PET-OMat-S (machine-learned potential) predicts that Na2InGaH4 [Amm2] (+2.4% uniaxial strain along [001]) has a lowest optical phonon at the zone centre (negative if imaginary) of 49.35 cm⁻¹.